Fe3Al (Fm-3m): calculated and measured properties

Density. Calculations give 7.119 g/cm³ with DFT-PBEsol, 6.67 g/cm³ with DFT-r2SCAN, 6.83 g/cm³ with DFT-PBE, 7.01 g/cm³ with OFR2 and 6.47 g/cm³ with derived from the RPA on the volume (on r2SCAN's orbitals). In the lab it is 6720 kg/m³, or 6.72 g/cm³ (DO3, nominal Fe3Al, alloy listed with about 2.5 wt% Cr and 1 wt% Nb), 6.648 g/cm³ (X-ray) and 6.7 g/cm³.

Young's modulus. Calculations give 199 GPa with rVV10, 231 GPa with DFT-PBEsol, 225.3 GPa with DFT (LDA), 221 GPa with PBE+D3, 213 GPa with vdW-DF3-opt2, 209 GPa with rev-vdW-DF2, 210 GPa with optB86b-vdW, 284 GPa with MS2, 169.5 GPa with DFT-PBE, 128.9 GPa with PET-OMat-S (machine-learned potential), 191 GPa with optB88-vdW, 228 GPa with revPBE+D3, 222 GPa with vdW-DF-cx and 240 GPa with AM05. Experiment gives 140 GPa and 141 GPa.

C12. Calculations give 168 GPa with AM05, 139 GPa with MS2, 165 GPa with optB86b-vdW, 165 GPa with vdW-DF3-opt2, 184.4 GPa with DFT (LDA), 148 GPa with revPBE, 168 GPa with vdW-DF-cx, 168 GPa with revPBE+D3, 167 GPa with PBE+D3, 124.7 GPa with PET-OMat-S (machine-learned potential), 159 GPa with rVV10, 159.8 GPa with DFT-PBE, 169 GPa with DFT-PBEsol and 164 GPa with rev-vdW-DF2. Measurements give 131 GPa (298 K).